Calculated properties

| Crystal | Symmetry | Functional | Result |
|---|---|---|---|
| Mg₃Ga₄Se₄S₅ | P3̄m1 | r2SCAN+rVV10 | separation ΔE between the top valence band and the next lower band at the hole band edge 0.00 eV; minimum interband spacing to the next-higher band over near-edge electron states 0.08 eV; smallest separation ΔE_min to the next band for near-edge hole states 0.00 eV; average in-plane me* 0.15 m_e |
| Cs₂AgAuCl₆ | I4/mmm | r2SCAN | separation ΔE between the top valence band and the next lower band at the hole band edge 1.20 eV; minimum interband spacing to the next-higher band over near-edge electron states 3.37 eV; smallest separation ΔE_min to the next band for near-edge hole states 1.07 eV; larger of the electron and hole density-of-states effective masses (r2SCAN) 2.39 m_e |
| SiS₂ | P4₂/nmc | r2SCAN+rVV10 | separation ΔE between the top valence band and the next lower band at the hole band edge 0.06 eV; minimum interband spacing to the next-higher band over near-edge electron states 0.06 eV; smallest separation ΔE_min to the next band for near-edge hole states 0.00 eV |
| Sr₈TiSn₃O₁₆ | Immm | r2SCAN | separation ΔE between the top valence band and the next lower band at the hole band edge 0.27 eV; minimum interband spacing to the next-higher band over near-edge electron states 0.07 eV; smallest separation ΔE_min to the next band for near-edge hole states 0.00 eV; magnitude of the exchange splitting of the conduction band edge 0.00 eV; splitting between the spin-up and spin-down valence band maxima 0.00 eV |
| KCuAl₂Te₄ | Ama2 | r2SCAN+rVV10 | separation ΔE between the top valence band and the next lower band at the hole band edge 0.89 eV; minimum interband spacing to the next-higher band over near-edge electron states 0.63 eV; smallest separation ΔE_min to the next band for near-edge hole states 0.68 eV |
| TlFeSe₂ | I4̄m2 | r2SCAN | separation ΔE between the top valence band and the next lower band at the hole band edge 0.51 eV; minimum interband spacing to the next-higher band over near-edge electron states 0.11 eV; smallest separation ΔE_min to the next band for near-edge hole states 0.41 eV |
| BaHfN₂ | P4/nmm | r2SCAN | separation ΔE between the top valence band and the next lower band at the hole band edge 0.00 eV; minimum direct CB1–CB2 splitting near the CBM 0.10 eV; smallest separation ΔE_min to the next band for near-edge hole states 0.00 eV; magnitude of the exchange splitting of the conduction band edge 0.00 eV; splitting between the spin-up and spin-down valence band maxima 0.00 eV |